DFT results

Q: What does rSCAN give for RuPd3 [No. 221] (remark: doubtful: it includes the strain energy of another functional's geometry)?
A: The ΔH_mix from the Fm-3m end members Pd and Ru is 185.6 meV/atom.